DFT results

Calculations on MnPd$_2$Ga (space group Fm$\bar{3}$m, cubic) with DFT-LDA yield a unit cell volume of 219.3 Å³ and a number of formula units Z of 4.
Calculations on Al7P3As3Sb (space group R3m) with PET-MAD-S 1.6 (machine-learned potential) yield a volume of the unit cell (hexagonal axes, 42 atoms) of 953.8 Å³.
Calculations on NaLiGa$_2$Te$_4$ (space group I$\bar{4}$, tetragonal) with DFT (PBEsol) yield a unit cell volume of 506.8 Å³ and a number of atoms in the cell of 16.
With MACE-MPA-0 (machine-learned potential), we obtain for LaFe$_2$Ge (space group P6$_3$/mmc, hexagonal) a unit cell volume (Z = 2) of 153.9 Å³.
Calculations on ZnFeAs$_2$O$_7$ (space group P2$_1$/c, monoclinic) with r2SCAN+U yield a cell volume V (44 atoms) of 540.8 Å³.
Calculations on alpha-MnS with revPBE+D3 (remark: D3 may have made this false) yield a unit-cell volume of 126.9 Å³ and a number of formula units Z of 4.
With vdW-DF-cx, we obtain for Ta$_3$Au (space group Cmmm, orthorhombic) a unit-cell volume of 139.6 Å³ and a number of atoms in the cell of 8.
Calculations on Mn$_3$Fe$_3$GaAs (space group P$\bar{4}$m2, tetragonal) with SevenNet-l3i5 (machine-learned potential) yield a unit-cell volume (Z = 1) of 98.37 Å³.
With HSE06 hybrid DFT, we obtain for ZnAl2SiAs4 (space group I-42m) a cell volume (Z = 2) of 357.0 Å³.
With MACE-MPA-0 (machine-learned potential), we obtain for MgNi$_4$Sb$_2$ (space group R$\bar{3}$m, rhombohedral) (remark: doubtful: it relaxed to a cell whose proportions differ from the given one's by over 8%) a cell volume (hexagonal axes) of 334.9 Å³, a number of atoms in the cell of 21 and a volume per atom of 15.95 Å³.
Calculations on LaScO$_3$ (space group R$\bar{3}$c, rhombohedral) with SCAN yield a unit cell volume (hexagonal axes) of 398.6 Å³ and a number of atoms in the cell of 30.
With MACE-MPA-0 (machine-learned potential), we obtain for ordered Cd$_{0.5}$Zn$_{0.5}$O (space group P3m1, trigonal) a cell volume V (4 atoms) of 58.33 Å³.
Calculations on Sn4C2TeSe (space group P-6m2) with DFT-LDA yield a volume of the unit cell of 155.5 Å³ and a number of atoms in the cell of 8.
Calculations on cinnabar HgTe with DFT (PBEsol) yield a conventional cell volume of 179.6 Å³ and a number of atoms in the cell of 6.
Calculations on C$_9$H$_{16}$B$_9$NO (space group P$\bar{1}$, triclinic) with r2SCAN+rVV10 yield a conventional cell volume (72 atoms) of 632.2 Å³.
With DFT (PBEsol), we obtain for Ag$_2$GeS$_2$Te (space group Imm2, orthorhombic) a conventional cell volume of 292.2 Å³ and a number of formula units Z of 2.